Computed values

compound; symmetry; system; theory; result
Cs3Zr7BCl20; R-3c; (10-11) surface, ending in Cl over 2 Cl (out of ZrCl3), ZrCl2 (out of ZrCl4), ZrCl2 (out of ZrCl3) and Cl, from the bulk band edges; hybrid DFT (HSE06); surface electron affinity (EA) 3.62 eV
Cu2Ga2Te3Se(001) slab; C2; Te-terminated, with Ga beneath, from the bulk band edges; r2SCAN+rVV10; surface electron affinity (EA) 4.21 eV
CaFe2Ti2(PO4)6(01-12) slab; R3; terminated by 2 O (out of CaO3), with O beneath, from the bulk band edges; hybrid DFT (HSE06); surface electron affinity (EA) 6.87 eV
KNaGe2As2; P3m1; (11-20) surface, 7.6 Å film; HSE03; surface electron affinity (EA) 2.43 eV
Sr2SeS(100) slab; P4/mmm; terminated by a half-occupied layer of SrSe, with SrS beneath, from the bulk band edges; hybrid DFT (HSE06); surface electron affinity (EA) 2.13 eV
W3MoS8(0001) slab; P-6m2; S-terminated, with W, S, S, W, S, S and W beneath, from the bulk band edges; r2SCAN+rVV10; surface electron affinity (EA) 4.37 eV
Cu3VTeS3(0001) slab; R3m; terminated by 3 Cu, with 3 S beneath, from the bulk band edges; DFT (r2SCAN); surface electron affinity (EA) 4.74 eV
NaYGeO4(010) slab; Pnma; terminated by a half-occupied layer of Na, with O beneath, from the bulk band edges; DFT (r2SCAN); surface electron affinity (EA) 2.02 eV
Pb4CdS5(100) slab; Immm; 8.2 Å thick; HSE12s; surface electron affinity (EA) 3.09 eV
CsCdAs; -; slab cut parallel to the (100) plane, thickness ≈ 9 Å, indices referred to the ordered cell, P substituted for the outermost As; hybrid DFT (HSE06); electron affinity (EA) 2.01 eV
TaWO5; C2/c; (11-2) surface, ending in O over O, O and Ta2W2O4, from the bulk band edges; hybrid DFT (HSE06); surface electron affinity (EA) 5.19 eV
MgZn3S3Se(11-20) slab; P3m1; 5.8 Å thick; DFT (PBEsol); surface electron affinity (EA) 3.42 eV
Sc2Se3(010) slab; Fddd; 8.0 Å thick; DFT (PBEsol); surface electron affinity (EA) 4.52 eV
NaAgC2(110) slab; P4/mmm; 10.5 Å thick; DFT (r2SCAN); surface electron affinity (EA) 3.63 eV
Ruddlesden-Popper SrLa2Al2O7(001) slab; I4/mmm; O-terminated, with La beneath, from the bulk band edges; hybrid DFT (HSE06); surface electron affinity (EA) 0.46 eV
Pb2(SO4)F2(31-1) slab; C2/c; terminated by O (out of PbOF), with PbF (out of PbOF) and S beneath, from the bulk band edges; DFT (r2SCAN); surface electron affinity (EA) 2.12 eV